DFT results

We ran PET-OMat-S (machine-learned potential) on In₃AlP₃Sb [Pmm2, orthorhombic] and found that its unit-cell volume (8 atoms) is 216.4 Å³.
When L11 CuNi [R3̄m, rhombohedral] is calculated with HSE (remark: doubtful), the unit cell volume (hexagonal axes, 6 atoms) is 70.59 Å³.
When ZrSnSi2Se6 [P-31c] is calculated with r2SCAN+rVV10, the conventional cell volume (Z = 2) is 524.2 Å³ and the volume per atom is 26.21 Å³.
When Cu2PbSnS5 [P3m1] is calculated with rev-vdW-DF2, the unit-cell volume is 174.8 Å³, the number of formula units Z is 1 and the volume per atom is 19.42 Å³.
When Ba₂OsH₆ [Fm3̄m, cubic] is calculated with GGA-PBEsol, the volume of the conventional unit cell (Z = 4) is 507.5 Å³.
When NiAu₂Sn₂ [I4₁/amd, tetragonal] is calculated with r²SCAN, the volume of the conventional unit cell is 384.8 Å³, the number of formula units Z is 4 and the volume per atom is 19.24 Å³.
We ran r²SCAN on RbAu₄ [Cmcm, orthorhombic] and found that its unit-cell volume is 637.0 Å³, its number of atoms in the cell is 20 and its volume per atom is 31.85 Å³.
We ran r²SCAN on EuMgPb [Pnma, orthorhombic] and found that its volume of the unit cell (12 atoms) is 349.6 Å³ and its volume per atom is 29.13 Å³.
When KMgCl₃ [Pnma, orthorhombic] is calculated with r2SCAN+rVV10, the unit cell volume (Z = 4) is 472.2 Å³.
When RbMgScCl₆ [P3̄1c, trigonal] is calculated with r2SCAN+rVV10, the volume of the conventional unit cell is 521.6 Å³ and the number of formula units Z is 2.
When rock-salt TiC [Fm3̄m, cubic] is calculated with GFN1-xTB (tight binding), the volume of the conventional unit cell (Z = 4) is 78.40 Å³ and the volume per atom is 9.800 Å³.
We ran r²SCAN on BaPtCu₄ [P6̄m2, hexagonal] and found that its volume of the unit cell is 103.1 Å³ and its number of formula units Z is 1.